Crystal; Functional; Remark; p-type Schottky barrier height [eV]
largely disordered NbNi/a-Al2O3 interface, with 2 interfacial O atoms per nm²; r²SCAN with HSE06 band edges; "a learned potential made the glass; doubtful"; 4.434